First-principles data

| crystal | space group | system | method | remark | surface energy [J/m²] |
|---|---|---|---|---|---|
| LiTiPd6 | P4/mmm | (101) surface | r2SCAN meta-GGA | - | 1.66 |
| BiMgO3 | R3, no. 146 | (2-1-13) surface plane | r2SCAN meta-GGA | may be polar | 0.66 |